* Ca3Al2O6 (space group I4/mmm): MACE-MPA-0+D3(BJ) (machine-learned potential) formation energy -3.23 eV/atom; vs measured: Ca3Al2O6 (Pa-3): formation enthalpy = -857.5 kcal/mol (298 K)
* B1 Nb2 Ti1 (space group No. 63): r²SCAN formation energy -0.39 eV/atom
* Co5CuAl4 (space group P4/mmm): r²SCAN formation energy -0.35 eV/atom
* As3 Ga2 In2 N1 (space group No. 156): SCAN (remark: doubtful: it includes the strain energy of another functional's geometry) formation energy -0.02 eV/atom
* Sc3Zr3FeInBi (space group P-6): PBEsol formation energy -0.37 eV/atom
* Au1 Cu1 In2 (space group No. 38): r²SCAN formation energy -0.12 eV/atom
* HfNiCuSi2 (space group I-4m2): HSE06 formation energy -0.63 eV/atom
* Mo7 Se18 V3 (space group No. 166): r²SCAN formation energy -0.76 eV/atom
* Fr2RaZn3F12 (space group R-3m): r²SCAN formation energy -2.69 eV/atom
* Cd2 Hg2 S1 Te4 Zn1 (space group No. 8): MACE-MPA-0 (machine-learned potential) formation energy -0.37 eV/atom
* CrCl2 (space group Pnnm), on the r2SCAN+U structure: RPA (remark: from antiferromagnetic bcc Cr and Cl₂ molecules) formation energy -1.33 eV/atom; vs measured: formation enthalpy = -395.4 kJ/mol (orthorhombic, 298 K)
* D022 VNi3 (space group I4/mmm): optB86b-vdW formation energy -0.26 eV/atom
* hexagonal Mn$_{3}$Ge: r²SCAN formation energy -0.12 eV/atom
* BaReH9 (space group Cmcm): r²SCAN formation energy -0.35 eV/atom
* Hf1 Sb1 Ti1 (space group No. 129): r²SCAN formation energy -0.59 eV/atom
* Ba1 La2 Si4 Sr1 Zn4 (space group No. 12): r²SCAN formation energy -0.60 eV/atom